MnCN2 in R-3m by r2SCAN -> energy of the chalcopyrite polymorph relative to this structure 467 meV per atom